## TiO₂-doped SiO₂ glass (21 mol% TiO₂)
r2SCAN with HSE06's shift results
remark: a learned potential made the glass
calculated Tauc gap: 4.937 eV
refractive index at 633 nm: 1.582

## PtCOI2 (C2/c)
r2SCAN+rVV10 results
mean Bader charge (Pt): 0.21 e
mean Bader charge (C): 1.15 e
mean Bader charge (O): -1.16 e
mean Bader charge (I): -0.10 e